First-principles data

With LDA, we obtain for substitutional cobalt (Co(S)) (site 2 of 2) in sulphur (S) [P32, #145] (1 in 27) a theoretical gap between the highest occupied and lowest unoccupied levels of 0.168 eV.
Calculations on tungsten substituting for indium (W(In)) in zinc-blende indium(III) antimonide (1 in 16) with r²SCAN (remark: doubtful: the moment doesn't fit the electron count, so bands are partly filled on this k-mesh) yield a theoretical gap between the highest occupied and lowest unoccupied levels of 0.000 eV.
With MS1, we obtain for a neutral indium monovacancy (V(In)) (site 1 of 5) in Ga1 In5 P1 Sb5 [Cm, #8] (36-atom cell) a theoretical gap between the highest occupied and lowest unoccupied levels of 0.000 eV.